DFT results

DFT-PBE gives Ga2 N1 P1 in P3m1 a volume of the unit cell (Z = 1) of 64.55 Å³.
DFT-r2SCAN predicts that Gd3Sc5O12 in Ia-3d has a volume of the unit cell (160 atoms) of 2130 Å³.
DFT-r2SCAN gives Cl6 Ga1 Os1 in R-3m (remark: not the ground state; doubtful: two programs disagree under PBEsol) a volume of the unit cell (hexagonal axes, 24 atoms) of 796.3 Å³.
DFT-r2SCAN predicts that Al1 F5 K2 in P4/mmm has a volume of the unit cell of 128.5 Å³, a number of atoms in the cell of 8 and a volume per atom of 16.06 Å³.
DFT-PBEsol predicts that Ge2 Ir6 Si1 in P-62m has a volume of the unit cell (Z = 1) of 124.5 Å³.
MACE-MPA-0 (machine-learned potential) predicts that Ca2 O6 Sn1 Ti1 in I4/m has a volume of the unit cell of 244.8 Å³ and a number of atoms in the cell of 20.
DFT-r2SCAN predicts that Mg5 S2 Se3 Te1 Zn1 in P1 has a volume of the unit cell of 305.6 Å³ and a number of atoms in the cell of 12.
DFT-r2SCAN gives S4 Sn1 Sr3 in Cmc21 a volume of the unit cell (Z = 4) of 879.0 Å³ and a volume per atom of 27.47 Å³.
DFT-r2SCAN predicts that Zr3W2 in I4/mmm has a volume of the unit cell of 198.3 Å³ and a number of formula units Z of 2.
DFT-r2SCAN predicts that Al1 O3 Y1 in Imma has a volume of the unit cell (20 atoms) of 202.3 Å³.
r²SCAN+U+rVV10 predicts that K3Fe8F24 in Cmmm has a volume of the unit cell (Z = 2) of 1008 Å³ and a volume per atom of 14.40 Å³.
DFT-PBEsol predicts that Li1 Mo1 Na1 S4 in I-4 has a volume of the unit cell (14 atoms) of 394.1 Å³ and a volume per atom of 28.15 Å³.
DFT-PBEsol predicts that Cd1 Hg4 Se2 Te3 in R3m has a volume of the unit cell (hexagonal axes) of 965.2 Å³, a number of formula units Z of 3 and a volume per atom of 32.17 Å³.
DFT (LDA) gives C4 Nb1 Ti1 W2 in Pmm2 a volume of the unit cell of 81.54 Å³, a number of atoms in the cell of 8 and a volume per atom of 10.19 Å³.
PET-OMat-S (machine-learned potential) gives ZrCo4P2 in P42/mnm a volume of the unit cell (14 atoms) of 167.8 Å³.
DFT-PBEsol gives Mn1 Mo1 Ti2 in P2/m a volume of the unit cell (Z = 1) of 56.26 Å³.
DFT-PBEsol predicts that Cd1 Mg1 Te2 in P-4m2 has a volume of the unit cell of 135.2 Å³ and a number of formula units Z of 1.
DFT-HSE06 predicts that Ge2 Mo2 Nb1 Si4 in Fmm2 has a volume of the unit cell of 510.4 Å³, a number of atoms in the cell of 36 and a volume per atom of 14.18 Å³.
r²SCAN+rVV10 predicts that TaNS in P3m1 has a volume of the unit cell of 49.47 Å³ and a number of formula units Z of 1.
SevenNet-l3i5 (machine-learned potential) gives Mo in Im-3m a volume of the unit cell of 31.90 Å³, a number of atoms in the cell of 2 and a volume per atom of 15.95 Å³.
PET-OMat-S (machine-learned potential) predicts that N2 Nb1 Ta1 in Amm2 has a volume of the unit cell of 260.1 Å³, a number of formula units Z of 6 and a volume per atom of 10.84 Å³.
r²SCAN+rVV10 predicts that B1 ScSe has a volume of the unit cell (Z = 4) of 162.0 Å³ and a volume per atom of 20.25 Å³.
r²SCAN+D3(BJ)-ATM gives Ag1 Cl6 Rb2 Rh1 in P-3m1 a volume of the unit cell of 272.2 Å³ and a number of formula units Z of 1.
DFT-PBEsol predicts that N4 Ru3 Zr1 in Cmmm has a volume of the unit cell (16 atoms) of 160.1 Å³.